Computed values

| Compound | Symmetry | Method | Result |
|---|---|---|---|
| Sc4TiAl3 | P4/mmm | r2SCAN + SOC | orbital moment per Ti atom (M ∥ c) -0.016 μ_B |
| Mo₂PdV₃ | No. 123 | r2SCAN + SOC | orbital moment per Mo atom (M ∥ c) -0.004 μ_B; orbital moment per Pd atom (M ∥ c) 0.005 μ_B; Mo orbital moment for magnetization along the a axis -0.004 μ_B; Pd orbital moment for magnetization along the a axis 0.000 μ_B |
| VFeAl | I4mm | r2SCAN + SOC | orbital moment per V atom (M ∥ c) -0.011 μ_B; V orbital moment for magnetization along the a axis -0.012 μ_B |
| Fe₃Ni₄V | No. 139 | r2SCAN + SOC | orbital moment per V atom (M ∥ c) -0.017 μ_B; orbital moment per Ni atom (M ∥ c) 0.030 μ_B; V orbital moment for magnetization along the a axis -0.012 μ_B; Ni orbital moment for magnetization along the a axis 0.030 μ_B |
| IrNi | No. 129 | r2SCAN + SOC | orbital moment per Ni atom (M ∥ c) 0.053 μ_B |
| Au₆MnPt | No. 12 | r2SCAN + SOC | m_orb(Pt) for M ∥ b 0.003 μ_B |
| HfMnRhPt | I-4m2 | r2SCAN + SOC | orbital moment per Hf atom (M ∥ c) -0.002 μ_B; Hf orbital moment for magnetization along the a axis -0.001 μ_B |
| Co₂NNiPt | No. 123 | r2SCAN + SOC | orbital moment per N atom (M ∥ c) 0.004 μ_B; orbital magnetic moment of nickel with spins along [110] 0.008 μ_B |
| Fe₃MnSc₂ | No. 194 | r2SCAN + SOC | orbital moment per Sc atom (M ∥ c) -0.003 μ_B; Sc orbital moment for magnetization along the a axis -0.001 μ_B |
| HfMnRuZr | No. 99 | r2SCAN + SOC | orbital moment per Mn atom (M ∥ c) -0.014 μ_B; orbital moment per Ru atom (M ∥ c) 0.001 μ_B |
| NiCo3Se4 | P-43m | r2SCAN + SOC | orbital moment per Co atom (M ∥ c) 0.090 μ_B; Co orbital moment for magnetization along the a axis 0.093 μ_B |
| CoRh2Pd | R3m | r2SCAN + SOC | orbital moment per Co atom (M ∥ c) 0.093 μ_B |
| FeGaIrRu | No. 216 | r2SCAN + SOC | Fe orbital moment for magnetization along the a axis 0.071 μ_B; Ru orbital moment for magnetization along the a axis 0.016 μ_B; Ir orbital moment for magnetization along the a axis 0.013 μ_B |
| F₅MnSr | No. 15 | r2SCAN + SOC | local orbital moment on Mn with [−0.12 0 1] as the spin quantisation axis -0.021 μ_B; local orbital moment on Mn with [1 0 0.23] as the spin quantisation axis -0.009 μ_B |
| Mg2CrPt9 | P4/mmm | r2SCAN + SOC | m_orb(Cr) for M ∥ b 0.061 μ_B; orbital moment per Cr atom (M ∥ c) 0.048 μ_B |
| CoIrZr₂ | No. 38 | r2SCAN + SOC | orbital moment per Co atom (M ∥ c) 0.064 μ_B; orbital moment per Ir atom (M ∥ c) 0.023 μ_B |